Simulation summary

Task: estimate the DFT (r2SCAN) result for SrZrCu₄Al₂ (P6̄m2, hexagonal).
Answer: mean Bader basin volume V_Bader of Sr 20.2 Å³, mean Bader basin volume V_Bader of Zr 14.2 Å³, mean Bader basin volume V_Bader of Cu 20.8 Å³ and mean Bader basin volume V_Bader of Al 12.7 Å³

Task: estimate the DFT (r2SCAN) result for NbBe₁₂ (I4/mmm, tetragonal).
Answer: mean Bader basin volume V_Bader of Nb 15.3 Å³ and mean Bader basin volume V_Bader of Be 4.4 Å³

Q: What does DFT (r2SCAN) give for Tl₂CaP₂O₆ (R3̄m, rhombohedral)?
A: The mean Bader basin volume V_Bader of Tl is 27.0 Å³, the mean Bader basin volume V_Bader of Ca is 11.7 Å³, the mean Bader basin volume V_Bader of P is 5.3 Å³ and the mean Bader basin volume V_Bader of O is 15.7 Å³.

Q: What does r²SCAN+rVV10 give for Ba₂ZnUTe₅ (Cmc2₁, orthorhombic)?
A: The mean Bader basin volume V_Bader of Ba is 28.4 Å³, the mean Bader basin volume V_Bader of Zn is 16.9 Å³, the mean Bader basin volume V_Bader of U is 22.8 Å³ and the mean Bader basin volume V_Bader of Te is 44.1 Å³.

Task: estimate the r²SCAN+rVV10 result for SrSn₄Te₅ (Immm, orthorhombic).
Answer: mean Bader basin volume V_Bader of Sr 20.1 Å³, mean Bader basin volume V_Bader of Sn 26.2 Å³ and mean Bader basin volume V_Bader of Te 40.9 Å³

Task: estimate the r²SCAN+U+rVV10 result for Tl₂Co₃F₈ (C2/m, monoclinic).
Answer: mean Bader basin volume V_Bader of Tl 31.9 Å³, mean Bader basin volume V_Bader of Co 9.3 Å³ and mean Bader basin volume V_Bader of F 14.5 Å³

Task: estimate the DFT (r2SCAN) result for La3CuSn2 (Pnma).
Answer: mean Bader basin volume V_Bader of La 27.4 Å³, mean Bader basin volume V_Bader of Cu 21.3 Å³ and mean Bader basin volume V_Bader of Sn 39.4 Å³

Q: What does DFT (r2SCAN) give for La3Cu4In7 (C2/m)?
A: The mean Bader basin volume V_Bader of La is 23.5 Å³, the mean Bader basin volume V_Bader of Cu is 18.8 Å³ and the mean Bader basin volume V_Bader of In is 24.5 Å³.

Task: estimate the DFT (r2SCAN) result for AgAuGa (P6̄m2, hexagonal).
Answer: mean Bader basin volume V_Bader of Ag 16.7 Å³, mean Bader basin volume V_Bader of Au 20.3 Å³ and mean Bader basin volume V_Bader of Ga 14.6 Å³

Task: estimate the r²SCAN+rVV10 result for C7H7N5O2S (P-1).
Answer: mean Bader basin volume V_Bader of C 10.5 Å³, mean Bader basin volume V_Bader of H 5.3 Å³, mean Bader basin volume V_Bader of O 17.2 Å³, mean Bader basin volume V_Bader of N 14.6 Å³ and mean Bader basin volume V_Bader of S 5.5 Å³

Task: estimate the DFT (r2SCAN) result for LaCo3Si2 (Imma).
Answer: mean Bader basin volume V_Bader of La 19.2 Å³, mean Bader basin volume V_Bader of Co 13.4 Å³ and mean Bader basin volume V_Bader of Si 12.6 Å³

Q: What does DFT (r2SCAN) give for BaBe2(AsO4)2 (P-3m1)?
A: The mean Bader basin volume V_Bader of Ba is 25.8 Å³, the mean Bader basin volume V_Bader of Be is 1.3 Å³, the mean Bader basin volume V_Bader of As is 7.8 Å³ and the mean Bader basin volume V_Bader of O is 16.1 Å³.

Task: estimate the DFT (r2SCAN) result for BaRhIrGa2 (P4/nmm).
Answer: mean Bader basin volume V_Bader of Ba 23.3 Å³, mean Bader basin volume V_Bader of Rh 20.8 Å³, mean Bader basin volume V_Bader of Ir 26.6 Å³ and mean Bader basin volume V_Bader of Ga 14.9 Å³

Task: estimate the r²SCAN+rVV10 result for HgCd₂Se₂S (Cmc2₁, orthorhombic).
Answer: mean Bader basin volume V_Bader of Hg 26.3 Å³, mean Bader basin volume V_Bader of Cd 21.6 Å³, mean Bader basin volume V_Bader of Se 33.5 Å³ and mean Bader basin volume V_Bader of S 28.1 Å³

Q: What does r²SCAN+rVV10 give for PuH2I3 (P-1)?
A: The mean Bader basin volume V_Bader of Pu is 23.0 Å³, the mean Bader basin volume V_Bader of H is 10.4 Å³ and the mean Bader basin volume V_Bader of I is 52.9 Å³.

Task: estimate the r²SCAN+rVV10 result for C12H17Cl2NO4 (P-1).
Answer: mean Bader basin volume V_Bader of C 8.4 Å³, mean Bader basin volume V_Bader of H 5.8 Å³, mean Bader basin volume V_Bader of O 16.4 Å³, mean Bader basin volume V_Bader of N 8.4 Å³ and mean Bader basin volume V_Bader of Cl 29.6 Å³